Calculated properties

* In2AlP2Sb in Imm2: SCAN conventional cell volume (Z = 2) 318.1 Å³
* Ti3Pt in Pm-3n, #223: EAM (force field) unit cell volume 137.4 Å³, number of atoms in the cell 8, volume per atom 17.17 Å³
* Ba2Pt3InGa4 in P-4m2, #115: DFT-r2SCAN unit cell volume 219.7 Å³, number of atoms in the cell 10
* Ta2V in P4/nmm, #129: DFT-PBEsol cell volume (Z = 2) 97.09 Å³
* K2PbSnI2Cl4 in P2_1/c, #14: r2SCAN+rVV10 volume of the conventional unit cell 688.8 Å³, number of atoms in the cell 20
* LaRu2SiAs in I4mm: MS-PBEl cell volume V 179.8 Å³, number of atoms in the cell 10
* SrZrAsPO8 in Cm, #8: DFT-r2SCAN volume of the unit cell 347.3 Å³, number of formula units Z 2
* Ti5Mn3 in P4/mmm, #123: DFT-r2SCAN cell volume V (Z = 1) 115.4 Å³
* CaBiO3 in C2/c: DFT-r2SCAN unit-cell volume 582.4 Å³, number of atoms in the cell 40
* HfV5Sn2 in P-4m2: DFT-r2SCAN unit cell volume (Z = 1) 129.0 Å³
* Ba4Hg2AsP3 in Cm: DFT-r2SCAN volume of the unit cell 626.8 Å³, number of formula units Z 2
* Na3ReO4 in I-42m, #121: DFT (LDA) volume of the conventional unit cell (Z = 2) 212.6 Å³, volume per atom 13.28 Å³